{"formula": "Cr5B3", "sg": "I4/mcm", "xc": "vdW-DF3-opt2", "unit cell volume [Å³]": 289.6, "number of formula units Z": 4}
{"formula": "HfZrMo2N4", "sg": "P4/mmm", "xc": "TPSS", "unit cell volume (8 atoms) [Å³]": 88.18}
{"formula": "Fe2BP3O12", "sg": "P6_3/m", "xc": "optB86b-vdW", "unit cell volume (36 atoms) [Å³]": 415.4}
{"formula": "Sb3AsS6", "sg": "Pmc2_1", "xc": "r²SCAN+rVV10", "unit cell volume (Z = 2) [Å³]": 480.2, "volume per atom [Å³]": 24.01}
{"formula": "Cd2STe", "sg": "Pmn21", "xc": "DFT-r2SCAN", "unit cell volume (8 atoms) [Å³]": 239.1, "volume per atom [Å³]": 29.89}
{"formula": "Cs", "sg": "R-3m", "xc": "DFT (LDA)", "unit cell volume (hexagonal axes) [Å³]": 288.7, "number of atoms in the cell": 3, "volume per atom [Å³]": 96.23}
{"formula": "HgIn2PbI2Cl2", "sg": "Cm", "xc": "DFT-r2SCAN", "unit cell volume (16 atoms) [Å³]": 561.5}
{"formula": "CrCo3", "sg": "Pm-3m", "xc": "MEAM (force field)", "unit cell volume [Å³]": 44.31, "number of atoms in the cell": 4}
{"formula": "Li2ZnSiSe2S2", "sg": "C2", "xc": "DFT-r2SCAN", "unit cell volume [Å³]": 335.6, "number of atoms in the cell": 16}
{"formula": "Fe2Ni2Tl2TeS3", "sg": "C2", "xc": "PET-OMat-S (machine-learned potential)", "remark": "not the ground state", "unit cell volume [Å³]": 407.3, "number of formula units Z": 2}
{"formula": "FeGe8As7Te20", "sg": "Cm", "xc": "r²SCAN+rVV10", "unit cell volume [Å³]": 1964, "number of formula units Z": 2}
{"formula": "Ba4SiGeTe4Se4", "sg": "Pm", "xc": "DFT-r2SCAN", "unit cell volume [Å³]": 488.6, "number of formula units Z": 1}
{"formula": "AgTaO3", "sg": "R3c", "xc": "rVV10", "unit cell volume (hexagonal axes) [Å³]": 376.8, "number of atoms in the cell": 30, "volume per atom [Å³]": 12.56}
{"formula": "Ga5BN4Sb2", "sg": "P3m1", "xc": "DFT-r2SCAN", "unit cell volume [Å³]": 184.8, "number of formula units Z": 1}
{"formula": "ZrTaCSi", "sg": "R3m", "xc": "DFT-PBE", "unit cell volume (hexagonal axes, 12 atoms) [Å³]": 181.4}
{"formula": "WRu2Ni", "sg": "P4/mmm", "xc": "DFT (LDA)", "unit cell volume (4 atoms) [Å³]": 51.67, "volume per atom [Å³]": 12.92}